Simulation summary

r2SCAN with spin–orbit coupling predicts that HgCd2S3 (space group Cc) (remark: The undoped crystal's own electrons and holes change the coefficient by 10 μV/K or more up to 10¹⁸ per cm³ at 900 K, and the second set's often at heavier doping and lower temperature too. Those values hang on the gap, and on giving electrons and holes the same relaxation time. r2SCAN usually makes a gap too narrow. HSE06 gives these bands a gap of 1.51 eV) has an undoped Seebeck coefficient at 600 K of -534 uV/K and an undoped Seebeck coefficient at 900 K of -336 uV/K.
r2SCAN meta-GGA predicts that BaPd2As2 (space group I4/mmm) has a partial DOS of Ba 5d states at E_F per eV and Ba atom of 0.28, a partial DOS of Pd 4d states at E_F per eV and Pd atom of 0.28, a partial DOS of As 4s states at E_F per eV and As atom of 0.040 and a partial DOS of As 4p states at E_F per eV and As atom of 0.48.
r2SCAN+U predicts that CuMg2IrO6 (space group P21/c) has an occupation n_3d per Cu atom of 9.2, a centre of gravity of the occupied Cu 3d states with respect to the top of the valence band of -3.80 eV, an occupation n_5d per Ir atom of 6.1, a centre of gravity of the occupied Ir 5d states with respect to the top of the valence band of -5.02 eV, an occupation n_2p per O atom of 5.1 and a centre of gravity of the occupied O 2p states with respect to the top of the valence band of -3.34 eV.
SOGGA predicts that CsSrH2F (space group P4/mmm, #123) has a K_0 of 27 GPa.
r2SCAN+rVV10 gives Na3TlAt4 (space group Cmmm, #65) an average Na Bader charge of 0.86 e, an average Tl Bader charge of 0.51 e and an average At Bader charge of -0.77 e.
r2SCAN with HSE06 band edges gives a V_O center in Zn2WO4 (space group C2/c, #15) (at (0.15, 0.29, 0.68), Wyckoff 8f, defect E_form minimized over allowed chemical potentials) a midgap formation energy of 2.19 eV.
r2SCAN+rVV10 predicts that K4TlI5 (space group I4/mmm, #139) has a convex hull distance ΔE_hull of 4 meV atom⁻¹, a cohesive energy (E_coh) of 2.83 eV/atom, a density of 3.86 g/cm³ and a formation enthalpy with spin-orbit coupling of -1.467 eV/atom.
r2SCAN meta-GGA predicts that KHgAsO4 (space group I-4) has a K-site V_zz of 2.69 ×10²¹ V/m², a K quadrupolar asymmetry parameter η_Q of 0.00, a modulus of the potassium nuclear quadrupole coupling e²Qq/h of 3.92 MHz, a highest K NQR frequency of 1.96 MHz, an As-site V_zz of 1.60 ×10²¹ V/m² and an As quadrupolar asymmetry parameter η_Q of 0.00.
HSE06 hybrid DFT gives InAlS3 (space group P61) a theoretical E_g^dir of 3.53 eV and a theoretical band gap in the presence of spin-orbit coupling of 3.43 eV.
r2SCAN with spin–orbit coupling gives holes in stannite Cu2ZnSiS4 a maximum power factor divided by relaxation time at 300 K with a Seebeck coefficient magnitude of at least 100 μV/K of 13 ×10¹⁰ W/(m K² s).
r2SCAN meta-GGA gives Ba2AlGe3 (space group Pmm2) a theoretical bandgap energy of 0.00 eV.
DFT (PBEsol) predicts that a neutral Zr_i center in Zr7In (space group Fm-3m, #225) (32-site supercell, μ_In at the In-rich limit) has a defect formation enthalpy ΔH_f of 3.05 eV.
DFT (PBEsol) gives HfTiMoCo (space group P4mm, #99) (remark: doubtful) a highest spin magnetic moment among all atomic sites of 0.406 μB.
r2SCAN+rVV10 predicts that Mg5SiP2 (space group C2/m, #12) has a magnetic moment per atom of 0.00 Bohr magnetons per atom.
DFT-LDA gives C7H5IO2 (space group P21, #4) a hole eff. mass (directional harmonic avg.) of 1.849 mₑ.
r2SCAN+rVV10 with HSE06 band edges gives a VN(100) contact to ML α-In2Se3 (octahedral In down) (remark: this method failed a lab check: a barrier's change between two contacts, against spectra) an electron injection barrier of -0.541 eV and a hole injection barrier of 2.08 eV.
WC predicts that MgCu2SiSSe3 (space group Cm, #8) has an electron effective mass of 0.15 mₑ.
r2SCAN meta-GGA predicts that CaUP2 (space group R-3m) has a Ca-site V_zz of -0.71 ×10²¹ V/m², a Ca quadrupolar asymmetry parameter η_Q of 0.10, a modulus of the calcium nuclear quadrupole coupling e²Qq/h of 0.703 MHz, a highest Ca NQR frequency of 0.151 MHz, a P-site V_zz of 0.52 ×10²¹ V/m² and a P quadrupolar asymmetry parameter η_Q of 0.00.
r2SCAN+rVV10 predicts that La5ZnSe4 (space group I4/m, #87) has an interband part of Im ε(ω) at a photon energy of 3 eV of 3.7 and an interband part of Im ε(ω) at a photon energy of 5 eV of 6.2.
r2SCAN+rVV10 gives NaBaNbS4 (space group P21/c, #14) a convex hull distance ΔE_hull of 0.0 meV atom⁻¹, a cohesive energy (E_coh) of 4.83 eV/atom and a density of 3.44 g/cm³.
r2SCAN+rVV10 predicts that Zr2InN(0001) grown on GaAsO4(0001) has a closest atomic contact across the interface of 2.04 Å and an interface dipole (ID) of -0.14 eV.
r2SCAN meta-GGA predicts that the 193Ir Mössbauer spectrum of SrIrO3 (space group Cmcm, #63) has an iridium isomer shift referenced to metallic iridium of -0.84 mm/s.
DFT-LDA predicts that AgHg2ScSe3S (space group Cm, #8) has a theoretical smallest valence-to-conduction band gap at the same k-point of 0.983 eV.
r2SCAN meta-GGA gives Ti8C3ON3 (space group R-3m) an interband part of Im ε(ω) at a photon energy of 3 eV of 10 and an interband part of Im ε(ω) at a photon energy of 5 eV of 7.5.
r2SCAN+rVV10 gives AlGaN2(100) grown on TiAl(101) (remark: this method missed its lab check) a cross-plane DC dielectric constant of the film of 8.76.
r2SCAN meta-GGA gives CeCm4O10 (space group I4/mmm, #139) a bare conduction-electron plasma energy E_p of 1.85 eV, a minimum unscreened plasma energy over polarizations of 1.05 eV, a lowest plasmon excitation energy of 15.61 eV, a solar energy absorption of an opaque layer of 74 %, a T_vis of a 10 nm film of 68 % and a spectral width of the indefinite-permittivity range of 0.00 eV.
r2SCAN meta-GGA predicts that Zr5Ta (space group Cm, #8) has a C44 of 46.8 GPa, a C55 of 37.2 GPa, a C66 of 39.1 GPa, a C15 of -2.9 GPa, a C25 of -5.9 GPa and a C35 of -0.6 GPa.
DFT-LDA gives YHf2B6 (space group P6/mmm, #191) a ΔE_f of -0.93 eV/atom.
r2SCAN+U gives Sr3CoNbO7 (space group Cm, #8) a convex hull distance ΔE_hull of 48 meV atom⁻¹ and a density of 5.36 g/cm³.
r2SCAN+rVV10 gives ordered RuI2.5Br0.5 (space group Amm2, #38) a plasma frequency ω_p of 0.33 eV, a v_F,rms of 1.13 ×10⁵ m/s, an interconnect figure of merit ρλ of 625 ×10⁻¹⁶ Ω m², an ω_p,min of 0.32 eV, an ω_p,max of 0.34 eV and a ρλ along the most favorable axis of 578 ×10⁻¹⁶ Ω m².
r2SCAN+U predicts that Mg2NiNb2O8 (space group C2/c, #15) (T = 300 K) has an ω at 50% κ_ph accumulation of 70 1/cm and an ω at 90% κ_ph accumulation of 236 1/cm.
r2SCAN meta-GGA gives a (110)-oriented surface of Cr3Pt (space group Pm-3n, #223) (outermost layer a half-occupied layer of Cr, subsurface Cr and Pt) a magnetization integrated within the sphere around each topmost Cr atom of 3.25 μB.